r2SCAN meta-GGA predicts that CrNi3Rh4 (space group Pmma, orthorhombic) has a calculated band gap of 0.0 eV.

r2SCAN meta-GGA gives Ba4HfTi3O12 (space group I4mm) a calculated band gap of 2.5 eV.

r2SCAN+rVV10 gives KInNbCl6 (space group P-31c) a calculated band gap of 0.2 eV.

r2SCAN+rVV10 predicts that Sc3SbTe3 (space group P21/m) has a calculated band gap of 0.0 eV.